First-principles data

We ran DFT-PBEsol on hexagonal NbSe₂ in P6₃/mmc (wavelength: 633, thickness: 10) and found that its minimum plasma frequency over polarization directions is 2.78 eV, its second-highest principal plasma energy divided by the highest is 1, its reflectance at 633 nm is 33 %, its plasmonic quality factor −ε1/ε2 at 633 nm is 0.00, its lightness L* is 68 and its a* value is -2.

We ran DFT-r2SCAN on Sc5HfTi2N8 in P2/m and found that its minimum plasma frequency over polarization directions is 3.42 eV, its second-highest principal plasma energy divided by the highest is 0.99, its flat-surface absorptance averaged over the solar spectrum is 49 %, its T_vis (daylight, 200 nm thick film) is 5 %, its plasmonic quality factor −ε1/ε2 at 555 nm is 0.00 and its reflectance at 555 nm is 13 %.

When rhombohedral Th₂IrBr₂ in R3̄m is calculated with DFT-r2SCAN, the minimum plasma frequency over polarization directions is 0.43 eV, the second-highest principal plasma energy divided by the highest is 1, the flat-surface absorptance averaged over the solar spectrum is 67 %, the T_vis (daylight, 10 nm thick film) is 64 %, the plasmonic quality factor −ε1/ε2 at 633 nm is 0.00 and the reflectance at 633 nm is 22 %.